Calculated properties

Task: estimate the DFT (r2SCAN) result for trigonal Ag2PdCl6 (P-31m).
Answer: cell volume 197.6 Å³ and number of formula units Z 1

Task: estimate the PET-OMAD-S (machine-learned potential) result for rhombohedral TaNbC2 (R-3m).
Answer: cell volume (hexagonal axes) 263.7 Å³, number of atoms in the cell 24 and volume per atom 10.99 Å³

Task: estimate the DFT (r2SCAN) result for K3BAs2 (C2/c).
Answer: cell volume (24 atoms) 745.4 Å³ and volume per atom 31.06 Å³

Q: What does DFT (r2SCAN) give for monoclinic Cu3ScS3 (C2/m)?
A: The cell volume is 480.2 Å³, the number of atoms in the cell is 28 and the volume per atom is 17.15 Å³.

Q: What does r2SCAN+D3(BJ) give for orthorhombic Zr2TiTe2 (Cmcm)?
A: The cell volume (20 atoms) is 485.8 Å³.

Q: What does r2SCAN+U give for triclinic NiTeO2 (P1)?
A: The cell volume is 132.9 Å³ and the number of atoms in the cell is 8.

Task: estimate the MS-B86bl result for half-Heusler DyAuPb.
Answer: cell volume (12 atoms) 318.6 Å³

Q: What does hybrid DFT (HSE06) give for Li2TlAsI6 (R-3)?
A: The cell volume (hexagonal axes) is 1149 Å³ and the number of formula units Z is 3.